DFT results

## Sm2MoO6 (samarium oxymolybdate) (C2/c)
r²SCAN results
rms displacement of O along the a axis at 298 K: 0.087 Å
root mean square displacement (RMSD) of O along the crystallographic b axis at 298 K: 0.088 Å
√⟨u_c²⟩ of O at 298 K: 0.088 Å

## CuBSe2 (Pna21)
r²SCAN results
shear elastic modulus: 55.6 GPa
tensile modulus: 140 GPa
Poisson's ratio σ: 0.26
volumetric mass density: 5.69 g/cm3
incompressibility K: 96.3 GPa
universal anisotropy index A^U: 0.16

## Cs2(SH)Cl (P4/nmm)
r2SCAN+rVV10 shifted to the HSE06 gap results
refractive index in the long-wavelength limit: 1.75
ion-clamped dielectric constant: 3.07
index of refraction at 589 nm: 1.78
Δn(λ → ∞): 0.034
Δn at 589 nm: 0.035
Abbe no.: 37

## Mg2Hg3S4Te (R3m)
HSE06 results
mean atomic volume: 26.7 A^3/atom

## HfNi2Si2 (I4/mmm)
HSE06 results
density of states within about 0.4 eV of the Fermi energy: 0.362 states/eV per atom

## BiAlO3 (Cm)
revPBE0 results
mean atomic volume: 12.2 A^3/atom

## monoclinic CoSb2 (P21/c)
HSE06 + spin-orbit coupling results
undoped conductivity-to-relaxation-time ratio in the third most conductive principal direction at room temperature: 23 ×10¹⁸ per Ω m s
undoped conductivity-to-relaxation-time ratio in the third most conductive principal direction at 600 K: 28 ×10¹⁸ per Ω m s
undoped conductivity-to-relaxation-time ratio in the third most conductive principal direction at 900 K: 33 ×10¹⁸ per Ω m s

## BaCu2Sb2 (C2/m)
r²SCAN results
R(450 nm): 43 %
R(550 nm): 46 %
R(633 nm): 48 %
R(650 nm): 48 %

## CsPrS2 (P63/mmc)
r2SCAN+rVV10 results
volumetric mass density: 4.48 g/cm3
E_hull (compound itself excluded from the hull): -139 meV per atom

## YPdAuIn(110) (F-43m), 4.8-Å-thick slab
vdW-DF3-opt2 results
remark: doubtful
density of states within about 0.2 eV of the Fermi energy: 0.642 states/eV per atom

## Ge4Se3S (R3m)
HSE06 results
computed direct gap Eg^dir: 0.52 eV

## TaCoGe (Pnma)
PBEsol results
magnetic moment per atom: 0.00 μ_B/atom

## NiSi2 on top of In2AsP(001)
r2SCAN with HSE06 band edges results
remark: this method failed a lab check: a barrier's change between two contacts on one III–V crystal; this method failed a lab check: a barrier's change between two nitrides or other such compounds on Si or Ge
Schottky barrier Φn: 0.16 eV
Schottky barrier Φp: 0.59 eV

## BeIn2S4 (I-4), Cd_{In} defect
the study of a defect (r2SCAN+rVV10, along one configuration coordinate) results
RT width of the acceptor PL band: 0.38 eV
defect electron-phonon coupling strength (Huang-Rhys S): 13.8

## InCr(BF4)2 (C2/m)
r2SCAN+U results
plasma energy ħω_p: 0.70 eV
√⟨v_F²⟩: 1.25 ×10⁵ m/s
plasma frequency along the direction where it is lowest: 0.06 eV
ħω_p (max): 1.15 eV

## MnGaNO (Pca21)
mBJ results
remark: not the ground state
conduction-band effective mass: 0.28 m₀

## YRhBN (P4/nmm)
r²SCAN results
absolute value of eQV_zz/h at the boron nucleus: 1.13 MHz
highest ν_NQR(B): 0.566 MHz
Vzz(N): -1.24 ×10²¹ V/m²
EFG asymmetry parameter η at the N site: 0.00
absolute value of eQV_zz/h at the nitrogen nucleus: 0.612 MHz
highest ν_NQR(N): 0.459 MHz

## ScRh3Si7 (R-3c), Zn_{Si} defect (9-fold site), substituted fraction x = 1/28
r2SCAN+SOC results
remark: doubtful: it includes the strain energy of another functional's geometry
substitutional energy: 0.14 eV

## TiTa(PO4)3 (R3c), at T = 300 K
r²SCAN results
median group velocity vg of the heat carriers: 2.4 km/s

## Mg2GeO4 (Fd-3m), (310) surface
r2SCAN+U results
surface formation energy: 2.00 J/m^2

## TaRu(101) [P4/mmm] grown on Cu(100) [Fm-3m], fit 4
r2SCAN+rVV10 results
work of separation (WoS): 4.10 J/m^2
shortest distance across the interface: 2.54 Å
work function difference (TaRu minus Cu): 0.108 eV

## InCrO2 (R-3m), (11-20) in-plane biaxial strain of +1.5%
PBEsol results
magnetic moment per atom: 0.71 μ_B/atom

## SrGeO3 (Pm-3m)
r²SCAN results
minimum eigenvalue of the hole effective-mass tensor: 1.72 m₀
hole effective mass in the heaviest direction: 1.72 m₀
energy separation between the VBM and the opposite-spin valence band edge: 0.00 eV
vertical energy spacing from the valence band edge to the next band below: 0.00 eV

## KSmTe2 (R-3m), holes
HSE06 results
maximum power factor divided by relaxation time at room temperature: 8.6 ×10¹⁰ W/(m K² s)
maximum power factor divided by relaxation time at 600 K: 22 ×10¹⁰ W/(m K² s)
maximum power factor divided by relaxation time at 900 K: 34 ×10¹⁰ W/(m K² s)

## C13H10ClNO (P-1)
r2SCAN+rVV10 results
Pugh ratio (K/G): 1.78
compressional wave velocity: 3.97 km/s
transverse speed of sound: 2.25 km/s
Debye sound velocity vD: 2.50 km/s
Debye temperature TD: 349 K
κph,min: 1.0 W m-1 K-1

## Sr3Sc4O9 (R3)
r²SCAN results
remark: signs depend on the cell's orientation
electro-optical coefficient r33: -5.13 pm/V
electro-optical coefficient r11: 0.87 pm/V
electro-optical coefficient r13: -0.69 pm/V
electro-optical coefficient r22: 0.39 pm/V
electro-optical coefficient r41: -0.23 pm/V
electro-optical coefficient r51: 0.12 pm/V

## Ti4CrBi2 (I4/mcm)
r²SCAN results
slope of ln(magnetic moment) vs. ln(volume): 6.41
incompressibility K: 71.4 GPa

## Al5Sb3As2 (C2)
PBEsol results
B0: 60 GPa

## Y3TaO7 (C2221)
r²SCAN results
B0: 148 GPa

## SrI2·H2O (Pnma)
r2SCAN+rVV10 results
energy above hull (E_hull): 0.0 meV per atom
cohesive energy (E_coh): 3.62 eV atom⁻¹
volumetric mass density: 4.45 g/cm3
ΔEf with SOC: -1.553 eV atom⁻¹
measured: formation enthalpy -886.6 kJ/mol for SrI2(H2O)1

## A-type lanthana, V_{La}–Hf_{La} pair
HSE06 results
pair binding energy for (Hf_{La}–V_{La})^{2-} formed from Hf_{La}^{+} + V_{La}^{3-} (positive = bound): 0.63 eV

## β-In0.25Ga1.75O3/β-In0.5Ga1.5O3 heterojunction, strained to β-In0.25Ga1.75O3 (010)
a dielectric-dependent hybrid + spin-orbit coupling results
remark: this method failed a lab check: barrier for holes
barrier height for holes going from β-In0.25Ga1.75O3 to β-In0.5Ga1.5O3: -0.068 eV